Computed values

* Cu2Ga2S3Se [#5]: r²SCAN Δa/a (%) per 1% ΔV/V 0.32, percent change in lattice parameter b per 1% change in volume 0.34, Δc/c_0 in percent at a ΔV/V_0 of 1% 0.34
* berndtite (S2Sn) [#164]: r2SCAN+rVV10 Δa/a (%) per 1% ΔV/V 0.09, Δc/c_0 in percent at a ΔV/V_0 of 1% 0.83
* AuSn2Sr [#63]: r²SCAN Δa/a (%) per 1% ΔV/V 0.58, percent change in lattice parameter b per 1% change in volume 0.17, Δc/c_0 in percent at a ΔV/V_0 of 1% 0.25
* LaPt [#63]: r²SCAN Δa/a (%) per 1% ΔV/V 0.37, percent change in lattice parameter b per 1% change in volume 0.37, Δc/c_0 in percent at a ΔV/V_0 of 1% 0.26
* SrCuO2 [Cmcm]: r²SCAN Δa/a (%) per 1% ΔV/V 0.64, percent change in lattice parameter b per 1% change in volume 0.11, Δc/c_0 in percent at a ΔV/V_0 of 1% 0.24
* LaNi2Si2 [#139]: r²SCAN Δa/a (%) per 1% ΔV/V 0.27, Δc/c_0 in percent at a ΔV/V_0 of 1% 0.46
* chalcopyrite P2SiZn: r²SCAN Δa/a (%) per 1% ΔV/V 0.34, Δc/c_0 in percent at a ΔV/V_0 of 1% 0.31
* Ba2Cu3ErO6 [#123]: r²SCAN Δa/a (%) per 1% ΔV/V 0.17, Δc/c_0 in percent at a ΔV/V_0 of 1% 0.66
* cotunnite-type PbBr2 [Pnma]: r2SCAN+rVV10 Δa/a (%) per 1% ΔV/V 0.42, percent change in lattice parameter b per 1% change in volume 0.13, Δc/c_0 in percent at a ΔV/V_0 of 1% 0.44
* ordered InSb0.5As0.5 [#122]: r2SCAN+rVV10 Δa/a (%) per 1% ΔV/V 0.34, Δc/c_0 in percent at a ΔV/V_0 of 1% 0.33
* MgS4Sb2 [#12]: r2SCAN+rVV10 Δa/a (%) per 1% ΔV/V 0.42, percent change in lattice parameter b per 1% change in volume 0.10, Δc/c_0 in percent at a ΔV/V_0 of 1% 0.54
* ScSiSe3 [R-3]: r2SCAN+rVV10 Δa/a (%) per 1% ΔV/V 0.14, Δc/c_0 in percent at a ΔV/V_0 of 1% 0.73
* chalcopyrite InLiTe2: r2SCAN+rVV10 Δa/a (%) per 1% ΔV/V 0.40, Δc/c_0 in percent at a ΔV/V_0 of 1% 0.20
* melilite-type Ba2CuGe2O7: r²SCAN Δa/a (%) per 1% ΔV/V 0.26, Δc/c_0 in percent at a ΔV/V_0 of 1% 0.49
* F3Ti [#15]: r2SCAN+U Δa/a (%) per 1% ΔV/V 0.65, percent change in lattice parameter b per 1% change in volume 0.49, Δc/c_0 in percent at a ΔV/V_0 of 1% 0.11
* Ag2La [#74]: r²SCAN Δa/a (%) per 1% ΔV/V 0.06, percent change in lattice parameter b per 1% change in volume 0.71, Δc/c_0 in percent at a ΔV/V_0 of 1% 0.23